| Formula | Symmetry | Method | Result |
|---|---|---|---|
| Ag3In3Ga8 | Immm | DFT (r2SCAN) | states at the Fermi level per eV per atom of its element (Ag 4d) 0.057; states at the Fermi level per eV per atom of its element (In 5s) 0.17; states at the Fermi level per eV per atom of its element (In 5p) 0.26; states at the Fermi level per eV per atom of its element (Ga 4s) 0.081; states at the Fermi level per eV per atom of its element (Ga 4p) 0.28 |
| Ba<sub>2</sub>SrIn<sub>2</sub> | P-3m1 | DFT (r2SCAN) | states at the Fermi level per eV per atom of its element (Ba 5d) 0.31; states at the Fermi level per eV per atom of its element (Sr 4d) 0.13; states at the Fermi level per eV per atom of its element (In 5s) 0.025; states at the Fermi level per eV per atom of its element (In 5p) 0.21 |
| MgAg3Al2 | P63/mmc | DFT (r2SCAN) | states at the Fermi level per eV per atom of its element (Ag 4d) 0.052; states at the Fermi level per eV per atom of its element (Al 3p) 0.39 |
| Sc<sub>6</sub>MgTe<sub>2</sub> | P-62m | DFT (r2SCAN) | states at the Fermi level per eV per atom of its element (Sc 3d) 1.07; states at the Fermi level per eV per atom of its element (Te 5s) 0.004; states at the Fermi level per eV per atom of its element (Te 5p) 0.037 |
| Ti12CoGa3 | Pmm2 | DFT (r2SCAN) | states at the Fermi level per eV per atom of its element (Ti 3d) 1.07; states at the Fermi level per eV per atom of its element (Co 3d) 0.88; states at the Fermi level per eV per atom of its element (Ga 4s) 0.013; states at the Fermi level per eV per atom of its element (Ga 4p) 0.18 |
| CaYGa2 | Fm-3m | DFT (r2SCAN) | states at the Fermi level per eV per atom of its element (Ca 3d) 0.34; states at the Fermi level per eV per atom of its element (Y 4d) 0.61; states at the Fermi level per eV per atom of its element (Ga 4s) 0.033; states at the Fermi level per eV per atom of its element (Ga 4p) 0.36 |
| Na<sub>2</sub>Pt<sub>3</sub>Ga | R-3m | DFT (r2SCAN) | states at the Fermi level per eV per atom of its element (Pt 5d) 0.32; states at the Fermi level per eV per atom of its element (Ga 4s) 0.13; states at the Fermi level per eV per atom of its element (Ga 4p) 0.45 |
| Ag<sub>7</sub>Au<sub>3</sub>Al | P3m1 | DFT (r2SCAN) | states at the Fermi level per eV per atom of its element (Ag 4d) 0.050; states at the Fermi level per eV per atom of its element (Au 5d) 0.089; states at the Fermi level per eV per atom of its element (Al 3p) 0.66 |
| SrMnAl<sub>4</sub> | Pmma | DFT (r2SCAN) | states at the Fermi level per eV per atom of its element (Sr 4d) 0.29; states at the Fermi level per eV per atom of its element (Mn 3d) 0.81; states at the Fermi level per eV per atom of its element (Al 3p) 0.23 |
| MnZn<sub>6</sub>Al | P4/mmm | DFT (r2SCAN) | states at the Fermi level per eV per atom of its element (Mn 3d) 0.50; states at the Fermi level per eV per atom of its element (Zn 3d) 0.010; states at the Fermi level per eV per atom of its element (Al 3p) 0.20 |
| Ba<sub>3</sub>YFe<sub>2</sub>O<sub>9</sub> | P-3m1 | r2SCAN+U | states at the Fermi level per eV per atom of its element (Ba 5d) 0.004; states at the Fermi level per eV per atom of its element (Y 4d) 0.048; states at the Fermi level per eV per atom of its element (Fe 3d) 0.19; states at the Fermi level per eV per atom of its element (O 2p) 0.21 |
| NiIr<sub>2</sub>Pd | R-3m | DFT (r2SCAN) | states at the Fermi level per eV per atom of its element (Ni 3d) 0.79; states at the Fermi level per eV per atom of its element (Ir 5d) 1.18; states at the Fermi level per eV per atom of its element (Pd 4d) 0.81 |
| SrPd<sub>4</sub>Au<sub>2</sub> | I4/mmm | DFT (r2SCAN) | states at the Fermi level per eV per atom of its element (Sr 4d) 0.19; states at the Fermi level per eV per atom of its element (Pd 4d) 0.27; states at the Fermi level per eV per atom of its element (Au 5d) 0.097 |
| HfZn<sub>2</sub>Ga | P4/mmm | DFT (r2SCAN) | states at the Fermi level per eV per atom of its element (Hf 5d) 0.69; states at the Fermi level per eV per atom of its element (Zn 3d) 0.010; states at the Fermi level per eV per atom of its element (Ga 4s) 0.006; states at the Fermi level per eV per atom of its element (Ga 4p) 0.15 |
| Mn2InO5 | Cmcm | r2SCAN+U | states at the Fermi level per eV per atom of its element (Mn 3d) 0.18; states at the Fermi level per eV per atom of its element (In 5s) 0.001; states at the Fermi level per eV per atom of its element (In 5p) 0.004; states at the Fermi level per eV per atom of its element (O 2p) 0.080 |
| Zr<sub>4</sub>C<sub>2</sub>PS | P-6m2 | DFT (r2SCAN) | states at the Fermi level per eV per atom of its element (Zr 4d) 0.62; states at the Fermi level per eV per atom of its element (C 2p) 0.079; states at the Fermi level per eV per atom of its element (P 3p) 0.13; states at the Fermi level per eV per atom of its element (S 3p) 0.066 |
| CrPt<sub>6</sub>Sn | P4/mmm | DFT (r2SCAN) | states at the Fermi level per eV per atom of its element (Cr 3d) 2.36; states at the Fermi level per eV per atom of its element (Pt 5d) 0.92; states at the Fermi level per eV per atom of its element (Sn 5s) 0.050; states at the Fermi level per eV per atom of its element (Sn 5p) 0.14 |
| Y<sub>2</sub>NiPdGa<sub>4</sub> | Amm2 | DFT (r2SCAN) | states at the Fermi level per eV per atom of its element (Y 4d) 0.63; states at the Fermi level per eV per atom of its element (Ni 3d) 0.38; states at the Fermi level per eV per atom of its element (Pd 4d) 0.15; states at the Fermi level per eV per atom of its element (Ga 4s) 0.025; states at the Fermi level per eV per atom of its element (Ga 4p) 0.26 |
| Ti<sub>4</sub>Cu<sub>2</sub>O | Fd-3m | DFT (r2SCAN) | states at the Fermi level per eV per atom of its element (Ti 3d) 0.82; states at the Fermi level per eV per atom of its element (Cu 3d) 0.13; states at the Fermi level per eV per atom of its element (O 2p) 0.031 |
| ZrCuAuAl | P-6m2 | DFT (r2SCAN) | states at the Fermi level per eV per atom of its element (Zr 4d) 1.05; states at the Fermi level per eV per atom of its element (Cu 3d) 0.12; states at the Fermi level per eV per atom of its element (Au 5d) 0.16; states at the Fermi level per eV per atom of its element (Al 3p) 0.50 |
| Ni<sub>7</sub>SnSb<sub>2</sub> | I4/mmm | DFT (r2SCAN) | states at the Fermi level per eV per atom of its element (Ni 3d) 0.29; states at the Fermi level per eV per atom of its element (Sn 5s) 0.028; states at the Fermi level per eV per atom of its element (Sn 5p) 0.22; states at the Fermi level per eV per atom of its element (Sb 5s) 0.018; states at the Fermi level per eV per atom of its element (Sb 5p) 0.27 |
| Sm3Rh4Sn13 | Pm-3n | DFT (r2SCAN) | states at the Fermi level per eV per atom of its element (Sm 5d) 0.40; states at the Fermi level per eV per atom of its element (Rh 4d) 0.21; states at the Fermi level per eV per atom of its element (Sn 5s) 0.042; states at the Fermi level per eV per atom of its element (Sn 5p) 0.26 |
| La<sub>8</sub>Te<sub>4</sub>SeS<sub>3</sub> | R-3m | r2SCAN+rVV10 | states at the Fermi level per eV per atom of its element (La 5d) 0.46; states at the Fermi level per eV per atom of its element (La 4f) 0.10; states at the Fermi level per eV per atom of its element (Te 5s) 0.002; states at the Fermi level per eV per atom of its element (Te 5p) 0.045; states at the Fermi level per eV per atom of its element (Se 4p) 0.029; states at the Fermi level per eV per atom of its element (S 3p) 0.024 |
| HfTiGe4 | Amm2 | DFT (r2SCAN) | states at the Fermi level per eV per atom of its element (Hf 5d) 0.33; states at the Fermi level per eV per atom of its element (Ti 3d) 0.65; states at the Fermi level per eV per atom of its element (Ge 4s) 0.035; states at the Fermi level per eV per atom of its element (Ge 4p) 0.11 |
| Ca<sub>4</sub>PuH<sub>10</sub> | R-3m | DFT (r2SCAN) | states at the Fermi level per eV per atom of its element (Ca 3d) 0.039; states at the Fermi level per eV per atom of its element (Pu 6d) 0.24; states at the Fermi level per eV per atom of its element (Pu 5f) 0.15; states at the Fermi level per eV per atom of its element (H 1s) 0.001 |
| Sr2Ir | Fm-3m | DFT (r2SCAN) | states at the Fermi level per eV per atom of its element (Sr 4d) 0.80; states at the Fermi level per eV per atom of its element (Ir 5d) 0.51 |
| SrNiBN | P4/nmm | DFT (r2SCAN) | states at the Fermi level per eV per atom of its element (Sr 4d) 0.10; states at the Fermi level per eV per atom of its element (Ni 3d) 0.082; states at the Fermi level per eV per atom of its element (B 2p) 0.050; states at the Fermi level per eV per atom of its element (N 2p) 0.038 |
| Nb<sub>3</sub>Ru<sub>5</sub>B<sub>2</sub> | P4/mbm | DFT (r2SCAN) | states at the Fermi level per eV per atom of its element (Nb 4d) 0.32; states at the Fermi level per eV per atom of its element (Ru 4d) 0.16; states at the Fermi level per eV per atom of its element (B 2p) 0.039 |
| MgHf<sub>2</sub>Cu<sub>6</sub> | P6/mmm | DFT (r2SCAN) | states at the Fermi level per eV per atom of its element (Hf 5d) 1.17; states at the Fermi level per eV per atom of its element (Cu 3d) 0.10 |
| Sc3MgAg2 | P4/mmm | DFT (r2SCAN) | states at the Fermi level per eV per atom of its element (Sc 3d) 1.13; states at the Fermi level per eV per atom of its element (Ag 4d) 0.072 |
| La2FeIr2 | Immm | DFT (r2SCAN) | states at the Fermi level per eV per atom of its element (La 5d) 0.66; states at the Fermi level per eV per atom of its element (La 4f) 0.064; states at the Fermi level per eV per atom of its element (Fe 3d) 0.60; states at the Fermi level per eV per atom of its element (Ir 5d) 0.27 |
| Y<sub>2</sub>Mg<sub>3</sub>Au<sub>2</sub> | C2/m | DFT (r2SCAN) | states at the Fermi level per eV per atom of its element (Y 4d) 0.95; states at the Fermi level per eV per atom of its element (Au 5d) 0.053 |